ZrTiSi (space group P-62m) by PET-OMat-S (machine-learned potential) → volume of the conventional unit cell 159.0 Å³, number of formula units Z 3
ScGaN2 (space group C2/m) by PET-OMAD-S (machine-learned potential) → volume of the conventional unit cell 165.8 Å³, number of formula units Z 4
Be1 K2 O4 Ti1 (space group No. 82) by r2SCAN → volume of the conventional unit cell (16 atoms) 224.5 Å³
Ge1 Ir1 (space group No. 62) by HSE12 → volume of the conventional unit cell 122.4 Å³, number of formula units Z 4, volume per atom 15.29 Å³
O10 P2 Sn5 (space group No. 2) by r2SCAN → volume of the conventional unit cell (Z = 2) 595.7 Å³, volume per atom 17.52 Å³
IrTa7Nb7ReO40 (space group P1) by r2SCANh → volume of the conventional unit cell 975.5 Å³, number of atoms in the cell 56
As7 B4 Ga3 (space group No. 160) by PET-OMat-S (machine-learned potential) → volume of the conventional unit cell (hexagonal axes, 42 atoms) 751.9 Å³
K4Na2AsSb (space group P-6m2) by LDA → volume of the conventional unit cell (8 atoms) 257.6 Å³
C₄H₈CdO₆ (space group No. 14) by r2SCAN+rVV10 → volume of the conventional unit cell (Z = 4) 725.0 Å³
Co4 Ga1 Ge3 Sc2 (space group No. 115) by r2SCAN → volume of the conventional unit cell 145.6 Å³, number of atoms in the cell 10, volume per atom 14.56 Å³
Br4 I1 Si2 (space group No. 2) by r2SCAN+D4 → volume of the conventional unit cell 506.5 Å³, number of atoms in the cell 14, volume per atom 36.18 Å³
U3TaSb5 (space group P63/mcm) by r2SCAN+rVV10 → volume of the conventional unit cell 453.8 Å³, number of formula units Z 2, volume per atom 25.21 Å³